Simulation summary

CsK2AsO4 in I-42m by r2SCAN => unit cell volume 323.6 Å³, number of atoms in the cell 16